{"compound": "intermetallic Hf₄Ni", "space_group": "I4/mmm", "method": "OFR2", "density of states within about 0.4 eV of the Fermi energy [states/eV per atom]": 1.031}
{"compound": "PuTiO₃Cl", "space_group": "C2/m", "method": "DFT-r2SCAN", "energy above the hull (EAH) [meV atom⁻¹]": 0.0, "cohesive energy [eV per atom]": 6.20, "density [g cm⁻³]": 6.58, "ΔHf (incl. SOC) [eV per atom]": -3.230}
{"compound": "strontium copper arsenide SrCuAs", "space_group": "P6₃/mmc", "system": "Se atom occupying an As lattice site (Se_As)", "method": "r2SCAN with HSE06 band edges", "charge-state transition level (+/0) referenced to the VBM [eV]": 0.51, "charge-state transition level (+/0) under the CBM [eV]": 0.03}
{"compound": "barium cadmium telluride BaCdTe₂", "space_group": "P2₁/c", "system": "(111) facet", "method": "DFT-r2SCAN", "remark": "perhaps lowered by a distortion", "surface formation energy [J/m^2]": 0.32}
{"compound": "Cr4Al13Ge4", "space_group": "F-43m", "method": "DFT-r2SCAN", "number of 3d electrons per chromium atom in filled states": 5.6, "occupied Cr 3d band center relative to the Fermi level [eV]": -2.07, "number of 3p electrons per aluminum atom in filled states": 2.0, "occupied Al 3p band center relative to the Fermi level [eV]": -4.35, "number of 4s electrons per germanium atom in filled states": 1.2, "occupied Ge 4s band center relative to the Fermi level [eV]": -9.44}
{"compound": "anorpiment (As2S3)", "space_group": "P-1", "system": "As on S's site, site 2i at 0.5 0.12 0.76, in the growth that favours it most", "method": "r2SCAN+rVV10 with HSE06 band edges", "E_f(q = +1, EF = E_VBM) [eV]": 0.38, "E_f(q = 0, EF = E_VBM) [eV]": 1.14, "E_f(q = -1, EF = E_VBM) [eV]": 2.57}
{"compound": "Ca₂SeH₂", "space_group": "I4/mmm", "method": "PET-OMAD-S (machine-learned potential)", "elastic stiffness c44 [GPa]": 6.55, "Poisson's ratio from the Hill-averaged bulk and shear moduli": 0.313, "aggregate compressional wave velocity VP [km/s]": 5.282, "S-wave velocity of the polycrystalline material [km/s]": 2.756, "Debye characteristic temperature from elastic data [K]": 363.2}
{"compound": "antiperovskite Ca₃SnO", "space_group": "Pm3̄m", "method": "DFT-HSE06", "K_HSE06 [GPa]": 59, "modulus of rigidity from HSE06 [GPa]": 51, "Young's modulus E from the HSE06 hybrid functional [GPa]": 119}
{"compound": "Sc3TlIn2Te6", "space_group": "C2/m", "method": "BEEF-vdW", "average volume per atom [Å^3/atom]": 32.6}
{"compound": "lanthanum copper selenide LaCuSe₂", "space_group": "P2₁/c", "system": "antisite La on the Cu sublattice (La_Cu), under the most favorable growth conditions for the defect", "method": "r2SCAN with HSE06 band edges", "E_f(q = +2, EF = E_VBM) [eV]": 1.82, "E_f(q = +1, EF = E_VBM) [eV]": 3.15, "E_f(q = 0, EF = E_VBM) [eV]": 4.77}
{"compound": "CsCd2MnBr8", "space_group": "P-1", "method": "r2SCAN+U+rVV10", "energy above the hull (EAH) [meV atom⁻¹]": 93, "density [g cm⁻³]": 4.58}
{"compound": "Cu₂ZnSnSeTe₃", "space_group": "Cm", "system": "neutral Cu vacancy defect (Vac_Cu), supercell of 32 atoms", "method": "DFT-r2SCAN", "average outward movement of the atoms coordinating the defect site [Å]": -0.084, "maximum host-atom displacement [Å]": 0.124}
{"compound": "potassium titanium vanadium oxide K₃TiV₂O₈", "space_group": "C2/m", "method": "r2SCAN+U", "net magnetic moment μ [μB/atom]": 0.00}
{"compound": "intermetallic MnFe₇", "space_group": "Im3̄m", "method": "DFT-r2SCAN", "real part of the dielectric function at 633 nm": -0.09, "optical dielectric constant (imaginary part, 633 nm)": 15}
{"compound": "magnesium molybdenum nitride Mg₃MoN₄", "space_group": "Pmn2₁", "system": "Mo self-interstitial (Moᵢ)", "method": "r2SCAN with HSE06 band edges", "remark": "further charges may be stable", "charge-state transition level (3+/2+) referenced to the VBM [eV]": 1.37, "charge-state transition level (3+/2+) under the CBM [eV]": 2.89}
{"compound": "(110)-oriented WSi₂ contact on (001)-oriented silicon, with bismuth substituted for silicon at the interface", "system": "2D concentration of 1.12×10¹⁴ atoms per cm²", "method": "DFT-HSE06", "remark": "the reference site may not be converged; an idealized interface; the same calculation in r2SCAN failed its lab check", "solute segregation energy ΔE_seg referenced to a bulk-like site in Si [eV]": -0.97, "dopant energy at the interface relative to that in bulk WSi₂ [eV]": -3.65, "partition energy in WSi₂ relative to Si [eV]": 2.69}
{"compound": "rubidium barium osmium oxide RbBa₂Os₃O₁₂", "space_group": "R3̄m", "method": "DFT-r2SCAN", "density of states at the Fermi energy including spin-orbit interaction [per eV per atom]": 0.12}
{"compound": "Sr₃Lu(BO₃)₃", "space_group": "R3̄", "method": "DFT-r2SCAN", "energy separation ΔE to the next valence band [eV]": 0.00}
{"compound": "skutterudite CeRu₄P₁₂", "method": "RPBE", "average volume per atom [Å^3/atom]": 15.8}
{"compound": "IrTaO5", "space_group": "Cc", "method": "DFT-r2SCAN", "maximum on-site magnetic moment [μB]": 0.23, "magnetization [T]": 0.00, "absolute spin polarisation at the Fermi level [%]": 0.00, "lowest energy among non-FM spin configurations, referenced to FM [meV per magnetic atom]": -5}
{"compound": "intermetallic Cr₂Zn₉Ga₃", "space_group": "P3̄m1", "method": "DFT-r2SCAN", "absolute value of eQV_zz/h at the gallium nucleus [MHz]": 39.6, "highest nuclear quadrupole resonance frequency of gallium [MHz]": 20.0}
{"compound": "tungsten oxide WO₂", "space_group": "P4₂/mnm", "method": "r2SCAN+U", "Im ε_inter at ħω = 0.5 eV": 3.6, "Im ε_inter at ħω = 0.75 eV": 7.7, "Im ε_inter at ħω = 1 eV": 10, "Im ε_inter at ħω = 1.25 eV": 7.4, "Im ε_inter at ħω = 1.5 eV": 4.6, "Im ε_inter at ħω = 2 eV": 4.0}
{"compound": "Cs2NaMo3F12", "space_group": "R-3m", "method": "r2SCAN+U", "magnetic moment at the Mo site [μB]": 1.69}
{"compound": "Cd₆S₄SeTe", "space_group": "Cm", "method": "DFT-PBEsol", "remark": "doubtful: the gap is so narrow that the bands may be inverted", "electron effective mass m* [m0]": 0.08}
{"compound": "nickel rhodium germanide NiRh₃Ge₄", "space_group": "Pm", "method": "DFT-r2SCAN", "real part of the dielectric function at 633 nm": 9.0, "optical dielectric constant (imaginary part, 633 nm)": 21}
{"compound": "intermetallic Y₂ScPt₂In₃", "space_group": "Amm2", "method": "DFT-r2SCAN", "small-sphere absorption in water over the 400–700 nm range [μm²/μm³]": 18, "small-sphere absorption in water over the 700–1350 nm range [μm²/μm³]": 4.5}
{"compound": "AgBiSCl₂", "space_group": "Cmcm", "method": "DFT-r2SCAN", "ion-clamped dielectric constant": 6.29, "refractive index (RI)": 2.51, "Δn": 0.256, "reflectance R (hν < Eg)": 0.185, "electronic contribution to the polarizability [Å³ per formula unit]": 18.5, "ωLO,max [cm⁻¹]": 310}
{"compound": "film of YAG(110) [Ia3̄d] on lanthanum lutetium oxide (001) [Pnma]", "method": "r2SCAN+rVV10", "shortest interatomic distance across the interface [Å]": 1.75}
{"compound": "ordered Ga₀.₂₅Al₀.₇₅N", "space_group": "Pmn2₁", "system": "Ga 2p3/2 core-level photoemission", "method": "DFT-HSE06", "binding energy relative to the valence band maximum [eV]": 1112.06}
{"compound": "ThH2I2", "space_group": "R-3m", "method": "r2SCAN+rVV10 shifted to the HSE06 gap", "static refractive index n(0)": 2.43, "ion-clamped dielectric constant": 5.88, "refractive index at 589 nm": 2.57, "zero-frequency electronic birefringence Δn(0)": 0.004, "589 nm birefringence": 0.010, "Abbe number Vd": 12}
{"compound": "AsPO4", "space_group": "Pnma", "system": "(011) surface, ending in As over O", "method": "r2SCAN+rVV10", "outward relaxation of surface As atoms relative to the slab center [Å]": -0.54}
{"compound": "intermetallic NbMoIr₆", "space_group": "P6̄m2", "system": "uniaxial strain ε = +2.4% along [11̄00]", "method": "DFT-r2SCAN", "unit-cell parameter a [Å]": 5.626, "unit-cell edge length c [Å]": 4.399, "density [g cm⁻³]": 18.76, "mean nearest-neighbour (NN) spacing [Å]": 2.715, "minimum distance from Ir to its nearest neighbors [Å]": 2.699, "maximum first-shell Ir–neighbour separation r_max [Å]": 2.875}